## CsMg4PAs2 [P4/mmm]
vdW-DF-cx results
volume: 26.1 Å³/atom

## ScZrPd4Ga2 [No. 187]
r²SCAN results
resistivity from phonons at 300 K (in the basal plane): 26.19 μΩ cm
resistivity from phonons at 300 K (along c): 63.70 μΩ cm
electron-phonon coupling constant λ: 0.569
electrons' mean free path at 300 K: 4.160 nm

## Fr2AgBiCl6 [No. 225]
r²SCAN+rVV10 results
theoretical band gap: 2.15 eV

## BaGaTaO5 [No. 15]
GGA-PBEsol results
formation energy: -2.73 eV/atom

## NaInHfF6 [P312]
AK13 results
hole mass (harmonic mean over directions): 2.341 m_e

## La3Ag4Ga4 [No. 71]
r²SCAN results
remark: metallic, and in good metals electrons carry most of the heat
bulk over shear modulus: 2.92
longitudinal sound speed: 3.70 km/s
transverse sound speed: 1.79 km/s
mean sound speed: 2.02 km/s
Debye temperature: 211 K
minimum lattice thermal conductivity: 0.50 W/(m K)

## Sn4STe3 [No. 166], +2% uniaxial deformation along [11-20]
N12 results
volume: 29.5 Å³/atom

## LaW2As5 [No. 123]
r²SCAN+rVV10 results
net magnetic moment: 0.00 μB/atom

## α-potassium hydrogen difluoride, F self-interstitial
r²SCAN with HSE06 band edges results
zero phonon line (electron capture at charge 0): 5.94 eV
relaxation energy (electron capture at charge 0): 2.40 eV
mean phonon energy (electron capture at charge 0): 97 meV
classical barrier to nonradiative capture (electron capture at charge 0): 1.31 eV
emission peak if radiative (electron capture at charge 0): 3.54 eV
emission width at 300 K (electron capture at charge 0): 1.16 eV

## YPt4Sn12 [No. 204]
r²SCAN results
wavelength (dip in reflectance): 670 nm
reflectance (dip in reflectance): 57 %

## MgBeB14 [No. 74]
HSE results
theoretical band gap: 1.63 eV

## BaCa2Si3O9(010) surface [No. 2], terminated by O (out of SiO) over BaO, Si (out of SiO) and O
r²SCAN results
surface energy: 0.81 J/m2

## La3CuSiSe7 [No. 173]
r²SCAN and r²SCAN+rVV10 results
remark: signs depend on the cell's orientation
electrons' part of the Pockels coefficient (r33): 0.08 pm/V
electrons' part of the Pockels coefficient (r13): -0.37 pm/V
electrons' part of the Pockels coefficient (r51): -0.39 pm/V
electrons' part of the Pockels coefficient (r41): 0.00 pm/V

## ZnSnF6 (zinc hexafluorostannate) [No. 148], evaluated at temperature T = 300 K
r²SCAN results
lattice thermal conductivity within one 100 nm grain (a): 3.7 W/(m K)
lattice thermal conductivity within one 100 nm grain (b): 3.7 W/(m K)
lattice thermal conductivity within one 100 nm grain (c): 5.1 W/(m K)

## PtAg3 [No. 221], under 4 GPa
vdW-DF2 results
remark: without LO-TO splitting
highest zone-center phonon frequency: 168 cm-1

## Sc4Se3STe2 [C2]
HSE results
density: 4.412 g/cm³
mean distance to the nearest neighbour: 2.674 Å
lattice constant a: 6.610 Å
lattice constant b: 12.66 Å
lattice constant c: 6.609 Å
β of the conventional cell: 106.6 °

## KHgBC3N3Cl [No. 14]
r²SCAN results
field gradient Vzz (K): 0.92 ×10²¹ V/m²
field gradient's asymmetry (K): 0.99
quadrupole coupling size (K): 1.34 MHz
highest NQR line (K): 0.773 MHz

## cubic ZnGa2O4(111) covered by orthorhombic Ti3B4(001)
r²SCAN+rVV10 with HSE06 band edges results
remark: this method failed a lab check: a barrier's change between two metals on one substrate
electron barrier: -0.61 eV
hole barrier: 5.03 eV

## Li4TiOsO6 [No. 5]
r²SCAN results
energy above hull: 41 meV/atom
cohesive energy: 5.26 eV/atom
density: 5.65 g/cm³
formation energy with spin-orbit coupling: -2.243 eV/atom

## ScTiCu4GaAl [No. 123]
LAK results
formation energy: -0.34 eV/atom

## FePd2Cu [P4/mmm]
TM results
volume: 13.2 Å³/atom

## 1T-ZrSe2 [P-3m1]
r²SCAN+rVV10 results
bulk over shear modulus: 1.43
longitudinal sound speed: 3.51 km/s
transverse sound speed: 2.11 km/s
mean sound speed: 2.34 km/s
Debye temperature: 236 K
minimum lattice thermal conductivity: 0.50 W/(m K)

## CuHg2BS4 [No. 82]
r²SCAN + spin-orbit coupling results
remark: The undoped crystal's own electrons and holes change the coefficient by 10 μV/K or more up to 10¹⁹ per cm³ at 600 K and up to 10²⁰ at 900 K, and the second set's often at heavier doping and lower temperature too. Those values, of which some even have their sign reversed, hang on the gap, and on giving electrons and holes the same relaxation time. r2SCAN usually makes a gap too narrow. HSE06 gives these bands a gap of 1.27 eV
undoped Seebeck coefficient (300 K): -577 μV/K
undoped Seebeck coefficient (600 K): -275 μV/K
undoped Seebeck coefficient (900 K): -195 μV/K

## K2Cu2PaSe4 [No. 12]
r²SCAN+rVV10 results
mean electron effective mass: 1.90 m_e

## ThGaAl [P-6m2]
r²SCAN results
resistivity times mean free path along worst axis: 62.7 ×10⁻¹⁶ Ω m²

## NaPu(CO3)2 [Pmc21]
r²SCAN+U results
volume: 11.6 Å³/atom

## Ca3Rh4Ga2 [No. 12]
r²SCAN results
field gradient Vzz (Ga): 13.1 ×10²¹ V/m²
field gradient's asymmetry (Ga): 0.41
quadrupole coupling size (Ga): 54.3 MHz
highest NQR line (Ga): 27.9 MHz

## TiV2C2 [No. 71]
HSE results
density of states within about 0.2 eV of the Fermi level: 0.271 states/eV per atom
shear modulus (Hill average): 157.3 GPa
Young's modulus (Hill average): 382.9 GPa
Poisson's ratio (Hill average): 0.217
longitudinal speed of sound in a polycrystal: 9.029 km/s
transverse speed of sound in a polycrystal: 5.428 km/s

## ZnPd2PtO6 [Cmmm], at 300 K
r²SCAN results
frequency below which heat is carried (50%): 66 cm-1
frequency below which heat is carried (90%): 257 cm-1

## GaSiAsSe [No. 156]
r²SCAN+rVV10 and r²SCAN results
remark: signs depend on the cell's orientation
piezoelectric stress coefficient (e15): 0.04 C/m²
piezoelectric stress coefficient (e22): 0.02 C/m²
piezoelectric stress coefficient (e31): 0.07 C/m²
piezoelectric stress coefficient (e33): -0.01 C/m²

## BiMoO4(100) surface [No. 63], terminated by BiMoO4 over BiMoO4
r²SCAN results
tensile surface stress averaged over directions: 0.8 N/m

## La2SbS5Br [No. 62]
r²SCAN results
gap slope with pressure: 29.5 meV/GPa
theoretical gap slope with log volume: -1.52 eV
theoretical least direct gap slope with log volume: -1.51 eV
hydrostatic bulk modulus: 51.5 GPa